Calculated properties

- Cmcm SnSe(010) on Fm-3m CrN(100): r2SCAN+rVV10 with HSE06 band edges band offset VBM(SnSe) − VBM(CrN) 0.46 eV, band offset CBM(SnSe) − CBM(CrN) -0.67 eV
- Ti5NbAl4 (P4/mmm): r2SCAN volume per atom 16 Å³/atom
- CuBSeS (Pna21): the study of doping limits (r2SCAN, against HSE06's band edges) E_pin(p-type) − E_VBM -0.70 eV, E_CBM − E_pin for n-type doping 1.93 eV
- Ba3Mn3O7 (Cc): r2SCAN calculated band gap 1.6 eV
- In6AlAs6Sb (R3m): PBEsol lowest q = 0 optical phonon frequency ν_opt (minus sign if imaginary) 23.27 cm^-1, lattice thermal conductivity (κ_xx + κ_yy + κ_zz)/3 at 300 K 9.931 W/mK, κ_lat ⊥ c at 300 K 10.93 W/mK, lattice thermal conductivity in the c direction at 300 K 7.932 W/mK, directionally averaged lattice thermal conductivity at 300 K without isotope scattering 9.952 W/mK
- cesium tetrachlorozincate (Cs2ZnCl4) (I4/mmm): HSE06 calculated band gap 4.8 eV
- CdPdF6 (R-3), silver on the cadmium site (AgCd): r2SCAN with HSE06 band edges ZPL position for hole capture by a center of charge -1 2.68 eV, Franck–Condon shift for hole capture at charge -1 0.40 eV, average phonon energy for hole capture in charge state -1 33 meV, S (Huang–Rhys, lower bound) for h⁺ capture at q = -1 11.9, emission peak energy for radiative hole capture in charge state -1 2.28 eV
- TaFeSi (Pnma): r2SCAN directionally averaged linear thermal expansion coefficient α_L at 1000 K 7.6 ppm/K, directionally averaged linear thermal expansion coefficient α_L at 1300 K 7.6 ppm/K
- MgAlGaSe4 (P222), 1 + 1 superlattice: PBEsol CBM effective mass 0.19 m₀
- MnGe2 (I4/mcm): r2SCAN absorptive part of the interband relative permittivity at 0.5 eV 87, absorptive part of the interband relative permittivity at 0.75 eV 54, absorptive part of the interband relative permittivity at 1 eV 43, absorptive part of the interband relative permittivity at 1.25 eV 31, absorptive part of the interband relative permittivity at 1.5 eV 28, absorptive part of the interband relative permittivity at 2 eV 26
- Mg3Cu (Pnma): r2SCAN average QTAIM atomic volume of Mg 9.2 Å^3, average QTAIM atomic volume of Cu 49.8 Å^3
- FeVSe2 (P-4m2): r2SCAN+rVV10 optical dielectric constant (real part, 633 nm) 8.3, imaginary part of the dielectric constant at a wavelength of 633 nm 5.1
- Cd3ZnTe4 (I-42m): HSE06 with spin-orbit coupling calculated band gap 1.4 eV
- Ba3PuZr2O9 (P-3m1): r2SCAN volume per atom 16 Å³/atom
- La3Ga5NbO14 (C2): r2SCAN volume per atom 13 Å³/atom
- zinc telluride (ZnTe), chlorine–vacancy defect pair (ClTe–VTe): HSE06 (remark: the host may rearrange around Cl_Te–v_Te(-1); shallow levels aren't counted) lower limit of the stable charge-state range -1 e
- Pd0.133Zn0.867S (F-43m), randomly mixed alloy: r2SCAN average nearest-neighbor distance d(Zn–S) 2.33 Å, average nearest-neighbor distance d(Pd–S) 2.41 Å
- LuSBr (Pmmn), at 300 K: r2SCAN+rVV10 κ_L,a 7.2 W/mK, lattice thermal conductivity along the b axis 5.6 W/mK, phonon thermal conductivity parallel to c 0.70 W/mK
- Cmcm ScSi (111)/I41/amd ZrSiO4 (110) interface: r2SCAN+rVV10 (remark: this method failed a lab check: work of separation) work of separation (WoS) 1.05 J/m²
- a-Al–Hf–O (25 at.% Al, 12.5 at.% Hf and 62.5 at.% O), copper in an interstitial position (Cu_i), mean over sites: r2SCAN (remark: the same calculation in HSE06 failed its lab check; a learned potential made the glass) (2+/3+) level relative to the valence band maximum -0.45 eV, (1+/2+) level relative to the valence band maximum 1.37 eV, (0/1+) level relative to the valence band maximum 4.10 eV, (1-/0) level relative to the valence band maximum 3.51 eV, (1-/1+) level relative to the valence band maximum 3.81 eV
- NdIr2Si2 (P4/nmm): r2SCAN plasma frequency 4.07 eV, Fermi velocity v_F (rms) 4.77 ×10⁵ m/s, electrical resistivity times electron MFP 15.4 ×10⁻¹⁶ Ω m², ω_p,min 2.32 eV, largest principal value of ω_p 4.71 eV, ρ × λ (best axis) 12.1 ×10⁻¹⁶ Ω m²
- Ni4SnAs3 (Imm2): r2SCAN heat of formation -0.3 eV per atom
- Nb2Ni2GeSi (P4mm), Mo substituting for Nb (next to 4 Ge, 4 Nb, 4 Ni and 1 Si), 1 in 8: r2SCAN mean density of states in a window of roughly ±0.4 eV centred on E_F 0.654 states/eV per atom
- HfTa (Pm-3m), -2.25% biaxial strain in the (001) plane, other dimensions held: PET-OMAD-S (machine-learned potential) (remark: without LO-TO splitting) highest optical phonon frequency at Γ 155 cm^-1